{"compound": "orthorhombic AlGaN2(100) [wurtzite (11-20)] on rhombohedral Ga2O3(01-12)", "method": "r2SCAN+rVV10", "ideal work of separation (W_sep) [J/m2]": 3.63, "minimum distance across the interface d_min [Å]": 1.81, "dipole-induced potential shift at the interface [eV]": -0.190}